DFT results

| compound | space group | theory | remark | result |
|---|---|---|---|---|
| vacancy-ordered double perovskite cesium zirconium bromide | Fm-3m | r2SCAN+rVV10 | - | cell volume V 1260 Å³; number of formula units Z 4 |
| Ag2InAlTe4 | Pc | DFT (r2SCAN) | - | cell volume V 518.7 Å³; number of atoms in the cell 16; volume per atom 32.42 Å³ |
| Cs2MgRu(CN)6 | Fm-3m | r2SCAN+rVV10 | - | cell volume V 1188 Å³; number of formula units Z 4 |
| Si5S6 | C2/m | PET-OMAD-S (machine-learned potential) | - | cell volume V 370.5 Å³; number of formula units Z 2 |
| cobalt phosphoselenide | Pmn21 | DFT (r2SCAN) | - | cell volume V 89.16 Å³; number of atoms in the cell 6 |
| MgSn5O6 | P4mm | rev-vdW-DF2 | doubtful | cell volume V 214.7 Å³; number of atoms in the cell 12; volume per atom 17.89 Å³ |
| Mn2Fe3VO8 | R-3m | r2SCAN+U | - | cell volume V (hexagonal axes) 465.8 Å³; number of atoms in the cell 42 |
| In4NAs3 | Cm | vdW-DF-C09 | - | cell volume V 402.0 Å³; number of formula units Z 2 |
| Mg2HgZn3Te6 | P3m1 | HSEsol | - | cell volume V 367.1 Å³; number of formula units Z 1 |
| Cu6As2O6SeS | R3 | DFT-PBEsol | - | cell volume V (hexagonal axes) 833.4 Å³; number of formula units Z 3 |
| CuAu2Sn3Sb3 | R3m | DFT (r2SCAN) | - | cell volume V (hexagonal axes) 656.6 Å³; number of formula units Z 3 |
| HfN | P63/mmc | MACE-MPA-0 (machine-learned potential) | - | cell volume V 46.67 Å³; number of atoms in the cell 4 |
| Sc2BeC2 | I4/mmm | r2SCAN+rVV10 | - | cell volume V 126.2 Å³; number of formula units Z 2 |
| In3GaSb2As2 | P3m1 | vdW-DF | - | cell volume V 270.7 Å³; number of formula units Z 1 |
| B3 aluminum arsenide | - | DFT (LDA) | - | cell volume V (Z = 4) 178.6 Å³ |
| ZnSbSe2S | P-1 | r2SCAN+D4 | - | cell volume V 245.0 Å³; number of formula units Z 2; volume per atom 24.50 Å³ |
| MgCdZn2Se4 | I-42m | DFT (r2SCAN) | - | cell volume V 400.7 Å³; number of formula units Z 2 |
| B2 CoGa | Pm-3m | DFT-PBE | - | cell volume V 23.92 Å³; number of atoms in the cell 2; volume per atom 11.96 Å³ |
| MgZn2O3 | Immm | MACE-MPA-0 (machine-learned potential) | - | cell volume V (12 atoms) 120.0 Å³ |
| zinc(II) sulfide | Cmcm | r2SCAN+rVV10 | - | cell volume V 146.9 Å³; number of formula units Z 4 |
| PbLaRhTiO6 | R3 | DFT (r2SCAN) | - | cell volume V (hexagonal axes, 30 atoms) 366.3 Å³; volume per atom 12.21 Å³ |
| GeHfO4 | C2221 | hybrid DFT (HSE06) | - | cell volume V 603.5 Å³; number of atoms in the cell 24 |
| Lu4NiCd | F-43m | DFT-PBE | - | cell volume V (96 atoms) 2300 Å³; volume per atom 23.96 Å³ |
| BaPbTi2O6 | Pmm2 | DFT-PBE | - | cell volume V (10 atoms) 140.2 Å³ |
| ScZnInO4 | R3m | DFT (r2SCAN) | - | cell volume V (hexagonal axes, 21 atoms) 266.6 Å³ |
| Rb2Au2SeS | Amm2 | r2SCAN+rVV10 | - | cell volume V (12 atoms) 360.8 Å³ |
| zinc phosphorus trisulfide | C2/m | DFT-PBE | - | cell volume V (20 atoms) 469.2 Å³ |
| NaBa2AsTe | P4/nmm | r2SCAN+rVV10 | - | cell volume V (10 atoms) 352.0 Å³ |
| Cu3In2ScO6 | C2/m | DFT (r2SCAN) | - | cell volume V (Z = 2) 321.5 Å³; volume per atom 13.39 Å³ |
| C10H8As3O6Ta | C2 | HSE06+D3 | - | cell volume V (Z = 2) 782.2 Å³ |
| InGaAl2AsPSb2 | P1 | MACE-MPA-0 (machine-learned potential) | - | cell volume V (8 atoms) 216.9 Å³; volume per atom 27.12 Å³ |
| RuPd | P4/mmm | DFT (r2SCAN) | - | cell volume V 28.41 Å³; number of formula units Z 1 |